Crystal & Symmetry & Theory & Result \\
\hline
tetragonal Al$_{3}$Ga$_{3}$Nb$_{2}$ & P-4m2, No. 115 & DFT (r2SCAN) & shear modulus G 107 GPa; elastic modulus 256 GPa; transverse contraction ratio 0.19; theoretical density 6.34 g/cm³; bulk modulus of elasticity 137 GPa; universal elastic anisotropy (A$_{U}$) 0.10 \\
monoclinic Cr$_{2}$ScRbO$_{8}$ & C2/m, No. 12 & DFT (r2SCAN) & shear modulus G 14.4 GPa; elastic modulus 36.4 GPa; transverse contraction ratio 0.26; theoretical density 2.94 g/cm³; bulk modulus of elasticity 19.5 GPa; universal elastic anisotropy (A$_{U}$) 2.2 \\
P4S6 & P21/m & r²SCAN+rVV10 & shear modulus G 7.2 GPa; elastic modulus 18.1 GPa; transverse contraction ratio 0.26; theoretical density 2.23 g/cm³; bulk modulus of elasticity 12.2 GPa; universal elastic anisotropy (A$_{U}$) 0.92 \\
Nb6RuIn & Pm-3 & DFT (r2SCAN) & shear modulus G 80.2 GPa; elastic modulus 211 GPa; transverse contraction ratio 0.31; theoretical density 9.04 g/cm³; bulk modulus of elasticity 190 GPa; universal elastic anisotropy (A$_{U}$) 0.59 \\
tetragonal SnLa$_{2}$O$_{2}$ & I4/mmm, No. 139 & DFT (r2SCAN) & shear modulus G 31.6 GPa; elastic modulus 80 GPa \\
orthorhombic MoTiSi & Pnma, No. 62 & DFT (r2SCAN) & shear modulus G 108 GPa; elastic modulus 274 GPa; transverse contraction ratio 0.27; theoretical density 6.29 g/cm³; bulk modulus of elasticity 194 GPa; universal elastic anisotropy (A$_{U}$) 0.36 \\
tetragonal Os$_{2}$LuSi$_{2}$ & I4/mmm, No. 139 & DFT (r2SCAN) & shear modulus G 86.9 GPa; elastic modulus 226 GPa; transverse contraction ratio 0.30; theoretical density 12.5 g/cm³; bulk modulus of elasticity 188 GPa; universal elastic anisotropy (A$_{U}$) 0.16 \\
CsCl-type MgLa & - & DFT (r2SCAN) & shear modulus G 21.3 GPa; elastic modulus 53.0 GPa; transverse contraction ratio 0.24; theoretical density 4.30 g/cm³; bulk modulus of elasticity 34.6 GPa; universal elastic anisotropy (A$_{U}$) 2.8 \\